DFT results

r2SCAN+rVV10 gives Tl$_2$PuI$_4$Br$_2$ (C2/m) a site moments (Pu) of 4.13 μB, a site moments (I) of -0.06 μB and a site moments (Br) of -0.06 μB.

r²SCAN predicts that LiCuO$_2$ (C2/m) has an electron density of states mass of 2.2 m_e, an effective density of conduction states at 300 K of 8e+19 per cm³, a hole mass of 2.4 m_e, a hole density of states mass of 6.2 m_e, an effective density of valence states at 300 K of 3.9e+20 per cm³ and a distance to the next valence band of 0.73 eV.

r²SCAN predicts that BiGaV2O8 (P-3m1) has an electrons per atom (filled shells, Ga 4p) of 0.7, a band centre from the valence band top (filled shells, Ga 4p) of -4.24 eV, an electrons per atom (filled shells, V 3d) of 2.9, a band centre from the valence band top (filled shells, V 3d) of -3.19 eV, an electrons per atom (filled shells, O 2p) of 4.8 and a band centre from the valence band top (filled shells, O 2p) of -2.34 eV.

PBEsol predicts that Mo3W2Ru (P4/mmm) (on the lattice of Ta3W2Ru) has a density of states within about 0.2 eV of the Fermi level of 1.006 states/eV per atom, a Drude plasma energy (mean over directions) of 4.593 eV, a Drude plasma energy (in the basal plane) of 4.808 eV, a Drude plasma energy (along c) of 4.130 eV, a resistivity times mean free path, ρλ (mean over directions) of 9.212 10⁻¹⁶ Ω m² and a resistivity times mean free path, ρλ (in the basal plane) of 8.075 10⁻¹⁶ Ω m².